crystal; space group; functional; ρ(300 K) [μΩ-cm]
NiAuIn; F-43m, No. 216; r2SCAN; 6.5
CaMg2Ni2; I4/mmm, No. 139; PBEsol; 10.5